Calculated properties

SnCo4Ti3 in P4/mmm, No. 123 | DFT (r2SCAN) | unit-cell volume: 109.5 Å³ | number of formula units Z: 1 | volume per atom: 13.69 Å³
CsInP2 in C2221 | r²SCAN+rVV10 | unit-cell volume: 484.5 Å³ | number of atoms in the cell: 16 | volume per atom: 30.28 Å³
CoNi2Cu3 in Pmmm | EAM (force field) | unit-cell volume: 68.45 Å³ | number of atoms in the cell: 6 | volume per atom: 11.41 Å³
TiTaAg2 in P-6m2 | DFT (PBEsol) | unit-cell volume: 67.09 Å³ | number of formula units Z: 1
Al3Ru2In in P4/mmm, No. 123 | OFR2 | unit-cell volume: 89.93 Å³ | number of formula units Z: 1
SiC in P63/mmc, No. 194 | GFN1-xTB (tight binding) | unit-cell volume: 61.91 Å³ | number of formula units Z: 2
VCr2O5 in P21/c, No. 14 | r²SCAN+U | unit-cell volume (Z = 8): 625.3 Å³ | volume per atom: 9.770 Å³
AuZrMgLi in F-43m, No. 216 | AM05+SOC | unit-cell volume: 279.4 Å³ | number of formula units Z: 4
ZnCa3RbPAs2 in Pmm2, No. 25 | PBEsol+D3(BJ)+U | unit-cell volume: 219.9 Å³ | number of atoms in the cell: 8
Pt2Au7 in P-31m, No. 162 | hybrid DFT (HSE06) | unit-cell volume (Z = 1): 152.5 Å³
PbBaO2 in P21/c, No. 14 | DFT (r2SCAN) | unit-cell volume: 323.8 Å³ | number of formula units Z: 4
LuKS2 in R-3m, No. 166 | revPBE+D3(BJ) | unit-cell volume (hexagonal axes): 287.5 Å³ | number of formula units Z: 3